- TiWNb2O8 (space group Cmmm, orthorhombic): r²SCAN conventional cell volume 271.8 Å³, number of formula units Z 2